With LDA, we obtain for hexagonal Mg3Y3RhCuZn in P-62m a calculated electronic band gap of 0.00 eV.
With r2SCAN+rVV10, we obtain for LiAgIn2Te4 in I-42m an energy above the convex hull of 8 meV atom⁻¹, a cohesive energy of 3.04 eV/atom, a calculated density of 5.41 g/cm^3 and an energy of formation including the spin-orbit interaction of -0.522 eV/atom.
With r2SCAN+rVV10, we obtain for trigonal In3SCl7 in P3m1 an average QTAIM charge of In of 1.66 e, an average QTAIM charge of S of -0.84 e and an average QTAIM charge of Cl of -0.59 e.
Calculations on 57TiO2-43TeO2 glass (mol%) with r2SCAN+rVV10 (remark: a learned potential made the glass) yield a mean Z*_O of -2.47 e, a mean Z*_Te of 4.55 e and a mean Z*_Ti of 5.24 e.
With PBEsol, we obtain for MnAu5Sb in P4/mmm a formation energy per atom of 0.02 eV/atom.
Calculations on Na2Ba6Si4O15 in P21/c with r2SCAN yield a density of states effective mass for electrons of 0.60 m_0, an effective density of states at the conduction band edge at room temperature of 1.2e+19 cm^-3, an energy separation between the two lowest conduction bands of 0.06 eV, a m_h* of 2.9 m_0, a density of states effective mass of holes of 3.8 m_0 and an effective density of states in the valence band at room temperature of 1.9e+20 cm^-3.
Calculations on As43Te32Se25 glass with r2SCAN+rVV10 (remark: a learned potential made the glass) yield a mass density (ρ) of 5.00 g/cm^3.
With r2SCAN, we obtain for orthorhombic Y3CoSn2 in Pnma a Fermi-level DOS projected onto Y 4d orbitals (per eV per Y atom) of 0.61, a Fermi-level DOS projected onto Co 3d orbitals (per eV per Co atom) of 0.67, a Fermi-level DOS projected onto Sn 5s orbitals (per eV per Sn atom) of 0.007 and a Fermi-level DOS projected onto Sn 5p orbitals (per eV per Sn atom) of 0.18.